1. Be2InSi2N5 (P21, monoclinic): r²SCAN conventional cell volume (80 atoms) 792.0 Å³
2. body-centered cubic Ag3PO4: MACE-MPA-0 (machine-learned potential) volume of the unit cell 229.8 Å³, number of atoms in the cell 16, volume per atom 14.36 Å³
3. Sn5SSe5Te4 (P3m1, trigonal): rev-vdW-DF2 volume of the unit cell 420.9 Å³, number of formula units Z 1
4. SnCdTe2 (P3m1, trigonal): vdW-DF3-opt1 unit cell volume 257.2 Å³, number of formula units Z 2
5. Li3Zn2SbO6 (C2/m, monoclinic): r²SCAN cell volume V 230.4 Å³, number of atoms in the cell 24
6. Ga2Al2TiO8 (C2/m, monoclinic): r²SCAN unit-cell volume (Z = 2) 274.6 Å³
7. CoHPO3·H2O (Pca21, orthorhombic): r2SCAN+U+rVV10 unit cell volume 704.2 Å³, number of formula units Z 8
8. AlGeTe (R-3m): optB88-vdW unit cell volume (hexagonal axes, 18 atoms) 519.8 Å³
9. Sc2RuPd (Fm-3m): OFR2 volume of the unit cell (Z = 4) 266.8 Å³
10. LiCrSe2 (I41/amd, tetragonal): r²SCAN cell volume V (Z = 4) 297.1 Å³, volume per atom 18.57 Å³
11. Ga3NP2 (Imm2, orthorhombic): MACE-MPA-0+D3(BJ) (machine-learned potential) unit cell volume (Z = 2) 202.0 Å³
12. MgSbTe2Br (C2/m, monoclinic): AM05 unit cell volume 635.9 Å³, number of atoms in the cell 20, volume per atom 31.79 Å³